DFT (r2SCAN) run on alpha-FeF3 finished: unit cell volume (hexagonal axes) = 299.3 Å³, number of formula units Z = 6, volume per atom = 12.47 Å³
r2SCAN+U run on Li2AcUF8 (space group I-4) finished: conventional cell volume (Z = 2) = 340.3 Å³
PET-OMat-S (machine-learned potential) run on LaScMn6Rh6P8 (space group P-6m2) finished: cell volume V = 302.3 Å³, number of formula units Z = 1, volume per atom = 13.74 Å³
DFT (PBEsol) run on cadmium germanide Cd7Ge (space group P4/mmm) finished: cell volume V = 166.9 Å³, number of formula units Z = 1
DFT (r2SCAN) run on SrZn4Ge3 (space group P4/mmm) finished: unit cell volume = 153.9 Å³, number of formula units Z = 1
PET-MAD-S 1.6 (machine-learned potential) run on lanthanum molybdenum nitride LaMoN3 (space group Ama2) finished: unit-cell volume (20 atoms) = 324.3 Å³
r2SCAN0 run on RbAl(SO4)2 (space group P-3m1) finished: unit cell volume (12 atoms) = 170.3 Å³
DFT (r2SCAN) run on calcium palladium bismuth antimonide Ca2Pd6BiSb (space group C2/m) finished: conventional cell volume = 402.8 Å³, number of atoms in the cell = 20
MACE-MPA-0+D3(BJ) (machine-learned potential) run on SnSiO4 (space group F-43m) finished: cell volume = 546.7 Å³, number of formula units Z = 4
DFT (r2SCAN) run on Cs2Sr2SbAsO6 (space group P3) finished: volume of the unit cell = 262.1 Å³, number of atoms in the cell = 12
DFT (r2SCAN) run on promethium rhodium arsenide PmRhAs (space group I41md) finished: volume of the conventional unit cell = 250.1 Å³, number of atoms in the cell = 12, volume per atom = 20.84 Å³
DFT (r2SCAN) run on tungsten cobalt silicide W4CoSi (space group P4/mcc) finished: cell volume V (12 atoms) = 169.8 Å³, volume per atom = 14.15 Å³
GFN1-xTB (tight binding) run on SiGe (space group P3m1) finished: unit cell volume = 139.0 Å³, number of formula units Z = 3
DFT (PBEsol) run on alpha-Ta finished: unit cell volume = 35.45 Å³, number of atoms in the cell = 2, volume per atom = 17.73 Å³
DFT (r2SCAN) run on cesium platinum gallium germanide CsPtGa4Ge2 (space group P4/mmm) finished: unit cell volume = 187.4 Å³, number of formula units Z = 1, volume per atom = 23.42 Å³
rVV10 run on Pt3S2Se4 (space group Cm) finished: cell volume V (18 atoms) = 376.5 Å³
r2SCAN+rVV10 run on Zn2OS (space group P21) finished: volume of the conventional unit cell = 1231 Å³, number of formula units Z = 20
DFT-LDA run on InAlAsSb (space group P4/mmm) finished: unit-cell volume = 89.33 Å³, number of formula units Z = 1
rev-vdW-DF2 run on cesium lithium thallium chloride CsLiTl2Cl6 (space group F-43m) finished: unit-cell volume = 1088 Å³, number of formula units Z = 4, volume per atom = 27.20 Å³
r2SCAN+D3(BJ) run on Hf3S5Te (space group R3) finished: conventional cell volume (hexagonal axes, Z = 3) = 653.0 Å³
hybrid DFT (HSE06) run on Be5STe4 (space group Imm2) finished: unit cell volume = 410.9 Å³, number of formula units Z = 2
DFT-LDA run on MnCu2Al Heusler alloy (space group Fm-3m) finished: volume of the unit cell (16 atoms) = 191.3 Å³
r2SCAN+D3(BJ) run on SrMn2O8 (space group P-3m1) finished: cell volume V = 167.5 Å³, number of formula units Z = 1
DFT (PBEsol) run on Tl3In2Cl2Br3 (space group Cm) finished: cell volume V = 667.5 Å³, number of atoms in the cell = 20, volume per atom = 33.37 Å³
r2SCAN+rVV10 run on MoW2S4Se2 (space group P-3m1) finished: unit-cell volume (Z = 1) = 170.2 Å³
DFT (r2SCAN) run on Ag4Au7Al (space group P-3m1) finished: conventional cell volume = 207.1 Å³, number of atoms in the cell = 12
PET-OMat-S (machine-learned potential) run on La2PtAu intermetallic (space group R-3m) finished: unit-cell volume (hexagonal axes, 12 atoms) = 347.2 Å³, volume per atom = 28.93 Å³
DFT (PBEsol) run on strontium zirconium oxide SrZrO3 (space group Cmcm) finished: unit cell volume (40 atoms) = 550.2 Å³
DFT (r2SCAN) run on AcZrO2N (space group Pnma) finished: volume of the unit cell = 293.6 Å³, number of formula units Z = 4
DFT-LDA run on ordered Sn0.25Ge0.375Si0.375 (space group P3m1) finished: volume of the unit cell (8 atoms) = 188.0 Å³
PET-OMat-S (machine-learned potential) run on Co2Pd4Ge2Si (space group Pm) finished: unit cell volume = 128.3 Å³, number of atoms in the cell = 9
DFT (PBEsol) run on Pt2FeCo (space group Imm2) finished: volume of the unit cell = 105.9 Å³, number of atoms in the cell = 8